r²SCAN predicts that alpha-cadmium chromate has a root-mean-square displacement of cadmium atoms along a at 298 K of 0.104 Å, a root-mean-square displacement of cadmium atoms along b at 298 K of 0.110 Å, an rms displacement of Cd along c at 298 K of 0.090 Å, a root-mean-square displacement of chromium atoms along a at 298 K of 0.080 Å, a root-mean-square displacement of chromium atoms along b at 298 K of 0.092 Å and an rms displacement of Cr along c at 298 K of 0.098 Å. r²SCAN gives ZnRuNi₆ (I4₁/amd) a magnetization M of 0.3 μB per atom. r²SCAN predicts that the (010) surface of Ba3BiRuIrO9 (Cc) (ending in half a plane of Ba2Bi2O2 over 4 O) has a mean tensile surface stress (τ11 + τ22)/2 of 1.2 N/m. r²SCAN + spin-orbit coupling gives free holes in CdNaAs (Pnma) (remark: The undoped crystal's own electrons and holes change the coefficient by 10 μV/K or more up to 10¹⁹ per cm³ at 300 K, up to 10¹⁹ at 600 K and up to 10²⁰ at 900 K, and the second set's often at heavier doping and lower temperature too. Those values, of which some even have their sign reversed, hang on the gap, and on giving electrons and holes the same relaxation time. r2SCAN can close a real gap. HSE06 gives these bands a gap of 0.14 eV) a thermoelectric power (TEP) at room temperature with doping of 1e+20 per cubic centimetre of 131 uV/K and a thermoelectric power (TEP) at room temperature with doping of 1e+21 per cubic centimetre of 44 uV/K. r²SCAN gives Hf3Mo3As2P (P-62m) a N(EF) including spin-orbit coupling of 0.34 per eV per atom. r²SCAN predicts that the (010) surface of HfAsTe (Immm) has a specific surface energy of 0.5 J/m^2. r²SCAN+rVV10 predicts that C₂₈H₂₈Cl₂Sn₂ (P1̄) has a nearest-neighbour C–H distance of 1.08 Å, a minimum C–C interatomic distance of 1.39 Å, a nearest-neighbour Sn–C distance of 2.14 Å and a nearest-neighbour Sn–Cl distance of 2.42 Å. r²SCAN predicts that CaBa₁₄Na₁₄N₆ (Fm3̄m) has a nearest-neighbour Ba–N distance of 2.48 Å, a nearest-neighbour Ca–N distance of 2.57 Å and a minimum Na–Na interatomic distance of 3.67 Å. HSE06 predicts that FeMg₃O₄ (P2₁/m) has a calculated minimum direct band gap of 2.89 eV. HSE06 predicts that ZnAlRu₃Ta (I4/mmm) has a DOS near EF (about ±0.4 eV) of 0.453 states/eV per atom, a G_VRH of 116.8 GPa, a Young's modulus (Voigt–Reuss–Hill average) of 299.6 GPa, a maximum phonon frequency at Γ (simulation cell) of 322.5 1/cm, a ν_VRH of 0.282 and a polycrystalline longitudinal elastic wave velocity vl of 5.841 km/s. HSE06 gives RhAgBaCl₆ (P312) a calculated VBM–CBM gap of 2.9 eV. r²SCAN + spin-orbit coupling predicts that n-type conduction in strontium orthoarsenate (R3̄m) has a thermoelectric power (TEP) at 900 K with doping of 1e+18 per cubic centimetre of -528 uV/K, a thermoelectric power (TEP) at 900 K with doping of 1e+19 per cubic centimetre of -331 uV/K and a thermoelectric power (TEP) at 900 K with doping of 1e+20 per cubic centimetre of -151 uV/K.